Calculated properties

With WC, we obtain for MgCdNiO3 [Cmcm] (remark: another spin order may be lower) a net moment per formula unit of 1.58 μB. With WC, we obtain for monoclinic Ca2RuRhO6 [C2/m, monoclinic] a net moment per formula unit of 0.00 μB. Calculations on GdCoGa5 [P4/mmm] with DFT (r2SCAN) yield a net moment per formula unit of 0.00 μB. With DFT (r2SCAN), we obtain for monoclinic Gd4SiI5 [C2/m, monoclinic] a net moment per formula unit of 0.00 μB. With r2SCAN+rVV10, we obtain for monoclinic Be3(PO4)2·2H2O [C2/c, monoclinic] a net moment per formula unit of 0.00 μB. Calculations on RuIrTaSe6 [Cm] with r2SCAN+rVV10 yield a net moment per formula unit of 0.00 μB. With r2SCAN+D3, we obtain for α-ZrNI [Pmmn] a net moment per formula unit of 0.00 μB. With DFT (r2SCAN), we obtain for TaNi [R-3m] (remark: the magnetic order is undecided) a net moment per formula unit of 0.3 μB. Calculations on triclinic Sc2V3O8 [P-1, triclinic] with r2SCAN+U yield a net moment per formula unit of 0.00 μB. With r2SCAN+rVV10, we obtain for MnNiP [P4/nmm] a net moment per formula unit of 0.00 μB. With optB86b-vdW, we obtain for Ge4H4Se [Pm] a net moment per formula unit of 0.00 μB. With DFT (r2SCAN), we obtain for Fe2NiB3 [P21/m] (remark: the magnetic order is undecided) a net moment per formula unit of 3.81 μB.